Simulation summary

With r2SCAN+U, we obtain for rhombohedral Cs₃Y₃PuO₈ [R3̄m] a magnetic moment of 4.00 μB per formula unit.

Calculations on cubic PuGe₃ [Pm3̄m] with r2SCAN (remark: not the ground state) yield a magnetic moment of 5.15 μB per formula unit.

Calculations on monoclinic Nb₁₁VB₁₂ [Pm] with r2SCAN yield a magnetic moment of 0.00 μB per formula unit.

With r2SCAN+U, we obtain for orthorhombic Cs₂CoSiO₄ [Cmc2₁] a magnetic moment of 0.00 μB per formula unit.

With r2SCAN, we obtain for rhombohedral Mn₂Rh₃O₈H [R3̄m] (remark: the magnetic order is undecided) a magnetic moment of 0.00 μB per formula unit.

Calculations on CeCr4S8 [R-3m] with r2SCAN yield a magnetic moment of 6.00 μB per formula unit.

Calculations on FeCoNi4 [P21/m] with r2SCAN yield a magnetic moment of 7.54 μB per formula unit.

Calculations on LiNiIn2 [Fm-3m] with r2SCAN yield a magnetic moment of 0.00 μB per formula unit.

Calculations on cubic NaCa [Pm3̄m] with r2SCAN yield a magnetic moment of 0.00 μB per formula unit.

With HSEsol, we obtain for tetragonal Tl₂₄PbHg₇Br₄₀ [I4̄m2] a magnetic moment of 0.00 μB per formula unit.

With vdW-DF-cx, we obtain for Mn2FeNi3 [Pmmm] (remark: another spin order may be lower) a magnetic moment of 6.24 μB per formula unit.

With HSE06, we obtain for monoclinic PbLu₂F₈ [P2₁/m] a magnetic moment of 0.00 μB per formula unit.

Calculations on monoclinic RuO(PO₄) [C2/c] with r2SCAN yield a magnetic moment of 0.00 μB per formula unit.

Calculations on orthorhombic TaNbN₂F₂ [Pmm2] with r2SCAN yield a magnetic moment of 0.00 μB per formula unit.

With r2SCAN+rVV10, we obtain for IrSbTe4 [Pca21] a magnetic moment of 0.00 μB per formula unit.

With r2SCAN, we obtain for trigonal CdSbAsO₆ [P312] a magnetic moment of 0.00 μB per formula unit.

With r2SCAN, we obtain for tetragonal Li₂In₃ [P4/mbm] a magnetic moment of 0.00 μB per formula unit.

Calculations on RbFe(HPO3)2 [P63mc] with r2SCAN+U yield a magnetic moment of 0.00 μB per formula unit.

With r2SCAN, we obtain for monoclinic Ca₃PtAl₈O₁₆ [Cm] a magnetic moment of 0.00 μB per formula unit.

Calculations on Sr4La2Bi2Mg3NiTa2Sb2O24 [P-1] with r2SCANh (remark: the magnetic order is undecided) yield a magnetic moment of 2.0 μB per formula unit.

Calculations on tetragonal BeZnGe₂As₄ [I4̄2m] with HSE06 yield a magnetic moment of 0.00 μB per formula unit.

Calculations on monoclinic BiSiS₃ [P2₁/c] with r2SCAN+rVV10 yield a magnetic moment of 0.00 μB per formula unit.

With r2SCAN+rVV10, we obtain for triclinic NaIn₃Al₄Se₈ [P1] a magnetic moment of 0.00 μB per formula unit.

With r2SCAN+U, we obtain for Ni2FePdO6 [R3] a magnetic moment of 2.0 μB per formula unit.

Calculations on monoclinic Cs₄GaAlSb₂Te₂ [C2] with r2SCAN yield a magnetic moment of 0.00 μB per formula unit.

Calculations on Nb2VSe9 [P-1] with r2SCAN+rVV10 (remark: the magnetic order is undecided) yield a magnetic moment of 0.00 μB per formula unit.

Calculations on monoclinic AgHg₁₂Cd₁₁O₂₄ [C2/m] with r2SCANh (remark: the magnetic order is undecided) yield a magnetic moment of 1.00 μB per formula unit.

With r2SCAN, we obtain for orthorhombic SrLa₃Ni₂O₈ [Amm2] a magnetic moment of 3.00 μB per formula unit.

Calculations on orthorhombic Ti₅B₆ [Cmmm] with r2SCAN yield a magnetic moment of 0.00 μB per formula unit.

Calculations on rhombohedral Al₆WO₁₂ [R3̄] with HSE06 yield a magnetic moment of 0.00 μB per formula unit.

With vdW-DF-cx, we obtain for monoclinic Co₂Fe [C2/c] (remark: another spin order may be lower) a magnetic moment of 5.56 μB per formula unit.

With r2SCAN, we obtain for ScAsS [Pnma] a magnetic moment of 0.00 μB per formula unit.